Simulation summary

Within Stillinger-Weber (force field), Zn4SSeTe2 in P-42m, #111 is found to have a cell volume V of 199.4 Å³ and a number of formula units Z of 1.
SnICl in P63mc, #186 was studied in DFT (r2SCAN), where its unit cell volume equals 220.4 Å³ and its number of formula units Z equals 2.
intermetallic Nb5Au7 in P-6m2, #187 was studied in DFT (r2SCAN), where its cell volume equals 208.7 Å³ and its number of formula units Z equals 1.
Within DFT (LDA), In4PAs2Sb in Pm, #6 is found to have a volume of the conventional unit cell of 226.0 Å³ and a number of atoms in the cell of 8.
InGaP2 in P3m1 was studied in MACE-MPA-0 (machine-learned potential), where its cell volume equals 95.35 Å³ and its number of formula units Z equals 1.
intermetallic TaMnIrAl in F-43m, #216 was studied in MACE-MPA-0 (machine-learned potential), where its volume of the conventional unit cell (Z = 4) equals 227.8 Å³.
WMoV4Ti2Si4 in Cm, #8 was studied in DFT-PBEsol, where its volume of the unit cell (24 atoms) equals 328.3 Å³ and its volume per atom equals 13.68 Å³.
Al8N7As in Fmm2 was studied in DFT-PBEsol, where its cell volume V (64 atoms) equals 742.8 Å³.
YCu6Sb in P4/mmm was studied in DFT-PBEsol, where its conventional cell volume (Z = 1) equals 119.3 Å³ and its volume per atom equals 14.92 Å³.
Within OFR2, Na2CdSnS4 in C2 is found to have a cell volume V (16 atoms) of 416.6 Å³.
the platinum bismuth antimonide PtBiSb in P213, #198 was studied in DFT (r2SCAN), where its unit cell volume (12 atoms) equals 292.6 Å³.
Within DFT (r2SCAN), the niobium germanide Nb2Ge in P4/nmm, #129 is found to have a cell volume V of 103.2 Å³, a number of atoms in the cell of 6 and a volume per atom of 17.20 Å³.
Within MACE-MPA-0 (machine-learned potential), KRbBrI in P4/mmm, #123 is found to have a volume of the conventional unit cell of 179.2 Å³, a number of formula units Z of 1 and a volume per atom of 44.81 Å³.
Within r2SCAN+U, SrV2O4Se2 in P1 is found to have a unit-cell volume of 296.5 Å³ and a number of atoms in the cell of 18.
Ba3SnTa2O9 in P63/mmc was studied in DFT (r2SCAN), where its volume of the unit cell equals 493.0 Å³, its number of formula units Z equals 2 and its volume per atom equals 16.43 Å³.
Within DFT (r2SCAN), the sodium copper titanium oxide Na5Cu3Ti4O12 in C2/m, #12 is found to have a conventional cell volume of 544.8 Å³ and a number of formula units Z of 2.